formula & space group & functional & remark & result \\
\hline
As4 Ga2 Mg1 Si1 & P222$_1$ & r2SCAN+rVV10 & - & unit-cell volume (16 atoms) 365.9 Å³; volume per atom 22.87 Å³ \\
Cd4 Hg1 S5 & I$\bar{4}$m2 & SevenNet-l3i5 (machine-learned potential) & - & conventional cell volume 528.3 Å³; number of formula units Z 2 \\
Ge7C & P-43m & PET-OMat-S (machine-learned potential) & - & unit cell volume 164.0 Å³; number of atoms in the cell 8; volume per atom 20.50 Å³ \\
Cd6 Cl1 H1 S7 Zn1 & Pm & r2SCAN+rVV10 & - & cell volume (16 atoms) 376.2 Å³ \\
Pd & Fm$\bar{3}$m & WC & - & unit cell volume (4 atoms) 58.54 Å³ \\
Pt1 S4 Zr1 & P2/m & HSE06+D3 & - & cell volume V 125.6 Å³; number of formula units Z 1 \\
Cl6 Na1 Tc1 & R$\bar{3}$m & PET-MAD-S 1.6 (machine-learned potential) & - & conventional cell volume (hexagonal axes, 24 atoms) 741.1 Å³; volume per atom 30.88 Å³ \\
BiIn4Te3 & R-3m & r2SCAN+rVV10 & - & conventional cell volume (hexagonal axes) 713.5 Å³; number of atoms in the cell 24 \\
Al2 As1 Ga2 N3 & Pmm2 & optB88-vdW & - & unit cell volume (8 atoms) 111.0 Å³ \\
Ir1 N2 Rb2 & P$\bar{3}$m1 & DFT (r2SCAN) & - & volume of the conventional unit cell 124.9 Å³; number of formula units Z 1 \\
Al1 O2 Rb1 & Fd$\bar{3}$m & DFT (r2SCAN) & - & unit cell volume (Z = 8) 516.8 Å³; volume per atom 16.15 Å³ \\
Mo4 W5 & P$\bar{3}$m1 & CHGNet 0.3.0 (machine-learned potential) & - & volume of the unit cell (9 atoms) 144.6 Å³ \\
F6 Hg2 Re1 & Cmmm & r2SCAN+rVV10 & - & unit-cell volume 289.3 Å³; number of atoms in the cell 18 \\
tetragonal rutile VO$_2$ & - & DFT (LDA) & - & conventional cell volume (6 atoms) 56.40 Å³ \\
As2 Ni2 Sr1 & I4/mmm & SCAN & - & unit-cell volume 177.7 Å³; number of atoms in the cell 10 \\
Cd3 Hg2 S5 & R3m & DFT (PBEsol) & - & cell volume (hexagonal axes) 749.0 Å³; number of formula units Z 3; volume per atom 24.97 Å³ \\
Ni5Au7AgSb3 & Amm2 & MACE-MPA-0 (machine-learned potential) & - & unit cell volume 550.5 Å³; number of formula units Z 2 \\
La2 Li1 O6 Sb1 & P2$_1$/c & DFT (r2SCAN) & - & cell volume V (Z = 2) 257.4 Å³ \\
Ba2 Bi2 Sr1 & P$\bar{3}$m1 & PET-OMat-S (machine-learned potential) & - & volume of the conventional unit cell 230.5 Å³; number of atoms in the cell 5 \\
orthorhombic CaSnO$_3$ & - & PET-OMat-S (machine-learned potential) & - & volume of the unit cell (Z = 4) 257.1 Å³ \\
Y4O & Pm-3m & BEEF-vdW & - & unit cell volume (Z = 1) 122.4 Å³; volume per atom 24.48 Å³ \\
PbMgSe2 & P3m1 & DFT (PBEsol) & - & volume of the conventional unit cell (Z = 1) 126.1 Å³; volume per atom 31.54 Å³ \\
O2 Zr1 & C2/m & DFT (r2SCAN) & - & unit cell volume 356.4 Å³; number of atoms in the cell 24 \\
Cs2 Pb2 S1 Te2 & C2/m & DFT (LDA) & doubtful: it relaxed to a cell whose proportions differ from the given one's by over 8% & cell volume (Z = 2) 554.5 Å³; volume per atom 39.61 Å³ \\
Cd1 Cu2 Ge1 S2 Se2 & P1 & DFT (PBEsol) & - & cell volume V 167.8 Å³; number of atoms in the cell 8 \\
Ba4 Po1 Te3 & Pm$\bar{3}$m & hybrid DFT (HSE06) & - & cell volume V (8 atoms) 354.7 Å³; volume per atom 44.34 Å³ \\
Hf1 Ni1 Pd2 & I4/mmm & DFT (r2SCAN) & - & conventional cell volume (Z = 2) 119.4 Å³ \\
In1 La1 Si1 Sn1 & Pmmm & DFT (r2SCAN) & - & conventional cell volume (4 atoms) 99.85 Å³ \\
C5 Si4 Sn1 & R3m & PET-OMat-S+D3(BJ) (machine-learned potential) & - & conventional cell volume (hexagonal axes) 340.0 Å³; number of formula units Z 3 \\
Hf4AuMgAl6 & C2/m & MACE-MPA-0 (machine-learned potential) & - & cell volume V (24 atoms) 428.8 Å³ \\
O6 Si1 Sr2 V1 & Fm$\bar{3}$m & DFT (r2SCAN) & - & unit-cell volume 425.2 Å³; number of formula units Z 4 \\
Bi1 Sb1 & Pm$\bar{3}$m & DFT (PBE) & - & cell volume 58.91 Å³; number of formula units Z 1 \\